Computed values

| Compound | Symmetry | Method | Remark | Result | experimental value |
|---|---|---|---|---|---|
| θ-Al₂O₃ | - | r2SCAN | - | peak center of the strongest Raman line 252 cm^-1; percentage share of the strongest Raman line in the spectrum's area 27; scattering efficiency of the strongest Raman line 8.7 ×10⁻⁹ per cm per sr; total Raman scattering efficiency S 32 ×10⁻⁹ per cm per sr; average high-frequency dielectric constant ε∞ 2.97 | Al2O3 (R-3c): electronic permittivity = 3.1 (single crystal, 300 K) |
| Ba(O2)3 | C2/c | HSE06 | - | electronic part of the relative permittivity (εel) 3.57; RI 1.89; birefringence magnitude 0.380; normal-incidence reflectance below the band gap 0.095; electronic dipole polarizability 12.5 Å³ per formula unit | - |
| ordered KCd₀.₅Zn₀.₅P | #187 | TASK | - | theoretical direct band gap 1.215 eV | - |
| CaAu₃Al₂ | #191 | MS-PBEl | - | volume 19 Å^3/atom | - |
| Li₄FeN₂ | #2 | r2SCAN | - | Pugh's ratio B/G 1.97; longitudinal sound velocity 6.19 km/s; transverse sound velocity 3.40 km/s; vm 3.79 km/s; T_Debye 494 K; minimum lattice thermal conductivity κ_min 1.4 W m-1 K-1 | - |
| Ca₂ZrRh₃ | #65 | r2SCAN | - | Ca 3d contribution to N(EF) in states per eV per Ca atom 0.21; Zr 4d contribution to N(EF) in states per eV per Zr atom 0.53; Rh 4d contribution to N(EF) in states per eV per Rh atom 0.28 | - |
| TaO₂(100) deposited on Bi₂Te₃(0001) | - | r2SCAN+rVV10 | this method failed a lab check: work of separation | separation work 0.217 J/m2 | - |
| ZnS₀.₄₃₇₅Se₀.₃₁₂₅Te₀.₂₅/ZnSe heterojunction, strained to ZnSe (001) | - | HSE06+SOC | - | conduction band lineup (second layer measured from the first layer) -0.090 eV; valence band lineup (first layer measured from the second layer) 0.238 eV; theoretical energy gap of the first layer 2.176 eV; theoretical energy gap of the second layer 2.323 eV | - |